DFT results

r2SCAN+rVV10 predicts that K2AgBr3 (space group Pnma) has an energy above hull (E$_{hull}$) of 4 meV atom⁻¹, an E$_{coh}$ of 3.04 eV atom⁻¹ and a density of 3.80 g/cm³.
r2SCAN+U+rVV10 shifted to the HSE06 gap gives SrPb$_{2}$CrCl$_{8}$ (strontium lead chromium chloride) (space group P2/m) a n (λ = 589 nm, E at 40° to c) of 1.86, a refractive index at 589 nm in a direction 38° from the a axis of 1.89 and an index of refraction for b-polarized light (589 nm) of 1.90.
r²SCAN gives ZrGe$_{2}$C$_{3}$ (space group Imm2) a harmonic mean of the directional hole effective masses of 0.660 m_e.
r²SCAN predicts that La2YMg (space group P4mm) has a ρλ along the worst axis of 68.8 ×10⁻¹⁶ Ω m².
HSE gives WCoNi6 (space group P4/mmm) a volume of 11.3 A^3/atom.
r²SCAN predicts that the vacancy-tungsten pair (Va$_{Hf}$–W$_{Hf}$) in HfZrO$_{4}$ (hafnium zirconate) (space group Pc) (alloy in an ordered configuration) (remark: W_Hf–v_Hf(-4) may not be converged; W_Hf–v_Hf can rearrange into a lower defect; a level of W_Hf–v_Hf may be missing) has an ε(4-/3-) − E$_{v}$ of 3.55 eV.
r²SCAN predicts that U3Co2Si7 (space group Cmmm) has a minimum Co–Si interatomic distance of 2.24 Å and a minimum U–Si interatomic distance of 2.82 Å.
HSE06 + SOC gives positive charge carriers (holes) in La$_{2}$Bi$_{4}$O$_{9}$ (lanthanum bismuth oxide) (space group C2) a S (300 K, doping 1e+18 cm⁻³) of 637 uV/K, a S (300 K, doping 1e+19 cm⁻³) of 439 uV/K, a S (300 K, doping 1e+20 cm⁻³) of 241 uV/K and a S (300 K, doping 1e+21 cm⁻³) of 60 uV/K.
r²SCAN gives Sr$_{2}$N$_{2}$Cl (space group C2/c) a lowest optical phonon frequency at Γ (imaginary shown as negative) of 82.67 cm^-1.
r2SCAN+rVV10 predicts that C$_{11}$H$_{15}$N$_{3}$O$_{3}$ (space group P2$_{1}$) has an elastic stiffness constant C$_{46}$ of -1.8 GPa.
r²SCAN gives CaLaNiCu intermetallic (space group Amm2) a principal component of the electric field gradient at the copper site of -3.45 ×10²¹ V/m², an electric field gradient asymmetry η at the copper nucleus of 0.85, a magnitude of the Cu quadrupole coupling constant of 18.4 MHz and a max. NQR freq. (Cu) of 10.2 MHz.
r²SCAN predicts that Ti$_{6}$MoCo intermetallic (space group I4/mmm) has an electron occupation of the 3d subshell per titanium atom of 2.9, an occupied Ti 3d band centre relative to E$_{F}$ of -1.30 eV, an electron occupation of the 4d subshell per molybdenum atom of 5.7, an occupied Mo 4d band centre relative to E$_{F}$ of -1.82 eV, an electron occupation of the 3d subshell per cobalt atom of 7.8 and an occupied Co 3d band centre relative to E$_{F}$ of -2.13 eV.
r²SCAN gives the (100) surface of Fe3S (space group I-4) (ending in Fe over S and Fe) a magnetic moment within the atomic spheres of the uppermost Fe atoms of 3.00 μB.
r²SCAN predicts that RaGe$_{7}$N$_{10}$ (space group Pc) has a total magnetic moment per atom of 0.00 Bohr magnetons per atom.
HSE gives neutral aluminum on the palladium site (Al$_{Pd}$) in Ca$_{3}$Pd$_{4}$Al$_{4}$ intermetallic (space group I$\bar{4}$2m) (relative to the pure elements, supercell of 33 atoms) (remark: doubtful: it includes the strain energy of another functional's geometry) an E$_{form}$ of 1.57 eV.
r²SCAN gives In$_{2}$Ga$_{5}$ intermetallic (space group C2/m) a nearest-neighbour spacing d(Ga–Ga) of 2.57 Å and a minimum In–Ga interatomic distance of 2.91 Å.
GGA-PBEsol predicts that NaKTl$_{2}$Br$_{4}$ (sodium potassium thallium bromide) (space group Cmmm) has a shear modulus (VRH average) of 8.08 GPa, an E$_{VRH}$ of 21.31 GPa, a max. Γ phonon freq. (computed cell) of 129.1 cm^-1, a mixing energy relative to NaTl$_{3}$Br$_{4}$ and NaK$_{3}$Br$_{4}$ in the Cmmm structure of -3.180 meV atom⁻¹, a polycrystalline Poisson's ratio ν (Hill average) of 0.318 and a longitudinal wave velocity of the polycrystalline aggregate of 2.479 km s⁻¹.
HSE gives a vacant calcium site (Va$_{Ca}$) in CaMg(AsO$_{4}$)F (space group C2/c) an ε(+/3+) − E$_{v}$ of 0.76 eV, an E$_{c}$ − ε(+/3+) of 5.55 eV, an ε(2-/+) − E$_{v}$ of 1.52 eV and an E$_{c}$ − ε(2-/+) of 4.79 eV.
r2SCAN+rVV10 predicts that C$_{17}$H$_{16}$BrNO (space group P2$_{1}$) has an energy above hull (E$_{hull}$) of 202 meV atom⁻¹, an E$_{coh}$ of 5.01 eV atom⁻¹ and a density of 1.60 g/cm³.
r²SCAN predicts that a neutral vacant indium site (Va$_{In}$) in BaIrIn$_{4}$ intermetallic (space group Pmma) (2f position, fractional coordinates 0.25, 0.5, 0.06, In-rich chemical potential) has an energy of formation with atoms fixed at their unrelaxed positions of 1.68 eV and a change in total magnetic moment of 0.0 μB.
r²SCAN gives ScNi$_{4}$Cu$_{2}$ intermetallic (space group I4/mmm) a wavelength of the reflectance dip of 400 nm and a dip reflectance of 56 %.
r2SCAN+U+rVV10 predicts that Mn$_{2}$RhI$_{6}$ (manganese rhodium iodide) (space group C2/m) has a m$_{e}$* of 5.30 m_e.
r2SCAN+rVV10 gives C$_{15}$H$_{14}$N$_{2}$OS$_{2}$ (space group P$\bar{1}$) a DOS effective mass m$_{d}$* of the conduction band of 6.7 m_e, an electron effective density of states (Nc) at 300 K of 4.3e+20 cm^-3, an energy separation between the two lowest conduction bands of 0.13 eV, an effective mass (holes) of 37 m_e, a m$_{dh}$* of 12 m_e and a hole effective density of states (Nv) at 300 K of 9.9e+20 cm^-3.
HSE predicts that monoclinic Ba3Th2PuN6 (barium thorium plutonium nitride) (space group C2/m, No. 12) has a calculated E$_{g}$ (direct) of 0.77 eV.
r²SCAN predicts that Cu$_{4}$AgAu$_{3}$ intermetallic (space group I4/mmm) has an interband imaginary permittivity ε″ at 3 eV of 6.4 and an interband imaginary permittivity ε″ at 5 eV of 4.7.
HSE gives Ba$_{6}$MgHg intermetallic (space group I4/mmm) an E$_{f}$ of -0.15 eV atom⁻¹.
r²SCAN predicts that the orthorhombic perovskite cupric selenite(001) surface (O-terminated, with 2 O beneath, from the bulk band edges) has a surface electron affinity χ of 5.04 eV.
r2SCAN+rVV10 gives I41/amd TiO2(101) on Cmc21 Rb2S3(100) a work per unit area to separate the interface into two free surfaces of 0.626 J m-2, a shortest interatomic distance across the interface of 2.50 Å and an interfacial dipole of 0.344 eV.
r²SCAN predicts that Y2SnGe (space group P21/m) has a volume of 25.2 A^3/atom.
r2SCAN+U predicts that Ba$_{3}$MnHf$_{2}$O$_{9}$ (barium manganese hafnium oxide) (space group P$\bar{3}$m1) has a lattice vibrational free energy at 50 K of 56 meV atom⁻¹, a lattice vibrational free energy at 100 K of 54 meV atom⁻¹, a lattice vibrational free energy at 200 K of 43 meV atom⁻¹, a lattice vibrational free energy at 298 K of 24 meV atom⁻¹, a lattice vibrational free energy at 600 K of -74 meV atom⁻¹ and a lattice vibrational free energy at 1000 K of -260 meV atom⁻¹.
r2SCAN with HSE06's shift gives Zn$_{0.57}$In$_{0.43}$O$_{1.215}$ glass (remark: a learned potential made the glass) a refractive index at 633 nm of 2.178.
r2SCAN+rVV10 with HSE06 band edges predicts that Cu on As's site in CuAsO4 (space group C2/m) has a number of unpaired electrons in the 0 charge state of 0.00 and a number of unpaired electrons in the -1 charge state of 1.